[PET-MAD-S 1.6 (machine-learned potential)] CsLiPb2Cl6 [P4/mmm]: unit-cell volume (10 atoms) = 359.5 Å³
[SevenNet-0 (machine-learned potential)] ScBN2 [R-3m, #166]: unit-cell volume (hexagonal axes) = 100.4 Å³, number of formula units Z = 3, volume per atom = 8.370 Å³
[PET-OMat-S (machine-learned potential)] iron (Fe) [I4/mmm, #139] (remark: doubtful): unit-cell volume = 20.66 Å³, number of atoms in the cell = 2, volume per atom = 10.33 Å³
[r²SCAN+rVV10] WOI2Br2 [C2/m, #12]: unit-cell volume (12 atoms) = 339.5 Å³
[r²SCAN+rVV10] Re3MoSe2Te6 [P3m1, #156]: cell volume = 294.6 Å³, number of formula units Z = 1
[DFT-r2SCAN] Cu3CaTe4 [P-43m, #215]: cell volume V (8 atoms) = 209.5 Å³
[r²SCAN+rVV10] AuScBrI3 [P1, #1]: unit cell volume (Z = 1) = 230.1 Å³
[PET-OMat-S (machine-learned potential)] trinickel aluminide (Ni3Al) [Cmmm, #65]: cell volume V (8 atoms) = 90.22 Å³
[DFT-PBEsol] RbInS2 [I4/mcm, #140]: cell volume V (16 atoms) = 426.4 Å³
[EAM (force field)] WCoAl [P3_112, #151]: unit-cell volume = 135.8 Å³, number of formula units Z = 3
[DFT-PBEsol] BaSr2Ca3Mg6 [C2/m]: unit cell volume = 800.0 Å³, number of atoms in the cell = 24
[optB88-vdW+U] Na2ZnSiTe4 [I-4, #82]: unit cell volume = 524.0 Å³, number of formula units Z = 2
[DFT-PBEsol] AgCu3 [C2/m, #12]: volume of the conventional unit cell (8 atoms) = 102.9 Å³, volume per atom = 12.86 Å³
[DFT-HSE06] Rb2CdZn2O4 [C2/m, #12]: cell volume = 294.1 Å³, number of formula units Z = 2
[rVV10] Al4Se5S [Cm, #8]: volume of the unit cell = 462.6 Å³, number of atoms in the cell = 20
[SevenNet-0 (machine-learned potential)] HfTi5Sn2O [Cm, #8]: unit cell volume = 301.0 Å³, number of atoms in the cell = 18